According to HSE06+D3(BJ), Zr substituting for W (site 2 of 2) in W2TiMoSe8 (Cm, no. 8) (sublattice concentration 1/4) has a substitution energy of -1.01 eV.
According to r2SCAN, S substituting for N (site 3 of 3) in Ti2Nb2CN3 (P4mm, no. 99) (sublattice concentration 1/12) has a substitution energy of 2.81 eV.
At the vdW-DF-cx level, Hg substituting for In in Y5Ag2In (I4/mcm, no. 140) (sublattice concentration 1/4) (remark: doubtful: it includes the strain energy of another functional's geometry) shows a substitution energy of 0.12 eV.
According to BEEF-vdW, Au substituting for Cu in MnCuGa (P63/mmc, no. 194) (sublattice concentration 1/12) (remark: doubtful: it includes the strain energy of another functional's geometry) has a substitution energy of 0.22 eV.
At the r²SCAN+D3(BJ)-ATM level, Hf substituting for Zr in MgLa2ZrO6 (P21/c) (1 in 4) shows a substitution energy of -0.31 eV.
According to r2SCAN, F substituting for C in Ti3TaC (C2/m, no. 12) (sublattice concentration 1/6) has a substitution energy of -1.84 eV.
At the r²SCAN+SOC level, Sn substituting for Ga in In2GaAlN4 (P-42m, no. 111) (sublattice concentration 1/4) (remark: doubtful) shows a substitution energy of 1.98 eV.
At the LDA level, Ni substituting for Pd (4-fold site) in Pd2Si (palladium silicide) (P31m, no. 157) (sublattice concentration 1/18) (remark: doubtful: it includes the strain energy of another functional's geometry) shows a substitution energy of 0.24 eV.
According to PBEsol, Ag substituting for Ti (site 1 of 3) in Ti3TaAl8 (Amm2, no. 38) (sublattice concentration 1/9) has a substitution energy of 1.55 eV.
At the r2SCAN level, Pd substituting for Pt in Nb2Mn3Pt (R-3m, no. 166) (sublattice concentration 1/4) shows a substitution energy of 0.96 eV.
According to vdW-DF-cx, As substituting for Mo (site 1 of 2) in MoN (P63/mmc) (1 in 16) (remark: doubtful: it includes the strain energy of another functional's geometry) has a substitution energy of 3.92 eV.
According to HSE06, Sb substituting for S (site 3 of 3) in Ag2SiS3 (P21/c, no. 14) (sublattice concentration 1/12) has a substitution energy of 1.97 eV.
According to r2SCAN, Ni substituting for Ti in C54-titanium disilicide (sublattice concentration 1/12) has a substitution energy of 2.27 eV.
According to HSE06, Au substituting for Hg in HgZn2S2Se (P3m1) (1 in 4) (remark: doubtful: it includes the strain energy of another functional's geometry) has a substitution energy of 1.49 eV.
According to MS-B86bl, K substituting for Ti in titanium dioxide-II (sublattice concentration 1/8) (remark: doubtful: it includes the strain energy of another functional's geometry) has a substitution energy of 10.52 eV.
According to mBEEF, Ta substituting for Sc (next to 2 In, 2 Mg and 8 Sc) in MgSc6In (P4/mmm, no. 123) (sublattice concentration 1/24) (remark: doubtful: it includes the strain energy of another functional's geometry) has a substitution energy of 0.78 eV.
At the r²SCAN-L level, Sb substituting for Pb (8-fold site) in orthorhombic perovskite lead zirconate (Pbam, no. 55) (sublattice concentration 1/8) (remark: doubtful: it includes the strain energy of another functional's geometry) shows a substitution energy of 2.15 eV.
At the SCAN+rVV10 level, Au substituting for Zn (site 2 of 3) in Ca2Pt3PdZn4 (P-4m2, no. 115) (sublattice concentration 1/16) (remark: doubtful: it includes the strain energy of another functional's geometry) shows a substitution energy of 0.64 eV.
At the SCAN+rVV10 level, Te substituting for S (site 1 of 2) in SnPt3S4Se4 (P-3m1) (1 in 16) (remark: doubtful: it includes the strain energy of another functional's geometry) shows a substitution energy of 0.20 eV.
According to PBEsol, Si substituting for Ga (site 3 of 3) in YCu6Ga6 (C2/m, no. 12) (sublattice concentration 1/12) has a substitution energy of 0.16 eV.
At the HSE06 level, K substituting for Ba in Ba2Pd3Ga4Sn (C222) (1 in 6) (remark: doubtful: it includes the strain energy of another functional's geometry) shows a substitution energy of 1.53 eV.
According to r²SCAN+SOC, Hg substituting for Zn (6-fold site) in TaZn2 (P63/mmc, no. 194) (sublattice concentration 1/24) (remark: doubtful: it includes the strain energy of another functional's geometry) has a substitution energy of 0.96 eV.
According to r²SCAN+SOC, Ga substituting for Al in LaZnAl (P4/nmm, no. 129) (sublattice concentration 1/8) has a substitution energy of -0.18 eV.
At the HSE06 level, Si substituting for O (site 1 of 2) in trirutile Ta2VO6 (sublattice concentration 1/24) (remark: not the ground state; doubtful: it includes the strain energy of another functional's geometry) shows a substitution energy of 9.00 eV.
At the rev-vdW-DF2 level, Li substituting for Pb (site 1 of 2) in PbCdSe2 (C2/m, no. 12) (sublattice concentration 1/12) (remark: doubtful: it includes the strain energy of another functional's geometry) shows a substitution energy of -0.54 eV.
According to PBEsol, Pb substituting for Cu in wurtzite copper hydride (sublattice concentration 1/18) has a substitution energy of 2.02 eV.
According to HSE06+D3(BJ), Sb substituting for Sn (site 1 of 2) in Zr2TiSn2Se10 (P3m1, no. 156) (sublattice concentration 1/6) (remark: doubtful: it includes the strain energy of another functional's geometry) has a substitution energy of 1.06 eV.
According to r²SCAN+SOC, Li substituting for Au (8-fold site) in MgAu6 (P4/mmm) (1 in 24) (remark: doubtful: it includes the strain energy of another functional's geometry) has a substitution energy of -0.85 eV.
According to HSE06, Cd substituting for Zn in ZnCN2 (I-42d) (1 in 12) has a substitution energy of 0.81 eV.
According to HSE06, Pt substituting for Pd in PdAu2Zn5 (C2/m, no. 12) (sublattice concentration 1/4) has a substitution energy of -0.10 eV.
At the PBEsol level, Ga substituting for Si in La5Si2Sb (Fmmm, no. 69) (sublattice concentration 1/8) shows a substitution energy of 0.43 eV.
According to PBEsol, Fe substituting for Co in TaMnCoGa (F-43m, no. 216) (sublattice concentration 1/8) has a substitution energy of 0.06 eV.